We ran r2SCAN+rVV10 on K8LiV4Mn3H24 (Pm-3m) and found that its net magnetic moment is 0.5 μB per atom.
We ran r2SCAN+rVV10 on Na2(BH4)Cl (#88) and found that its net magnetic moment is 0.0 μB per atom.
We ran r²SCAN on ScMn5 (#38) and found that its net magnetic moment is 0.0 μB per atom.
When NiB3 (Fmmm) is calculated with r²SCAN, the net magnetic moment is 0.0 μB per atom.
When PbNpZrO6 (P-31c) is calculated with r²SCAN, the net magnetic moment is 0.1 μB per atom.
When corundum-type Co4Nb2O9 is calculated with r2SCAN0 (remark: in its own antiferromagnetic order), the net magnetic moment is 0.0 μB per atom.
We ran r2SCAN+U+rVV10 on Ca3Fe2O5Br2 (I4/mmm) and found that its net magnetic moment is 0.0 μB per atom.
We ran DFT-LDA on O (#136) (4.5 GPa) and found that its net magnetic moment is 1.0 μB per atom.
When Mo7C2 (#63) is calculated with r²SCAN, the net magnetic moment is 0.0 μB per atom.
We ran r²SCAN on Pb16Zn4Ti3SnNb8O48 (Cm) and found that its net magnetic moment is 0.0 μB per atom.
We ran optB86b-vdW on CuBi (Cmcm) and found that its net magnetic moment is 0.0 μB per atom.
When InTiWN2 (#99) is calculated with r²SCAN, the net magnetic moment is 0.0 μB per atom.
When FePtCu (#44) (FM configuration) is calculated with WC, the net magnetic moment is 1.1 μB per atom.
When RuNi5 (#38) (under biaxial strain of +2.4% in the (010) plane) is calculated with r²SCAN, the net magnetic moment is 0.8 μB per atom.
We ran r²SCAN on NiCoTe2 (#164) and found that its net magnetic moment is 0.0 μB per atom.
When Zr2CBi2 (#166) is calculated with r2SCAN+rVV10, the net magnetic moment is 0.0 μB per atom.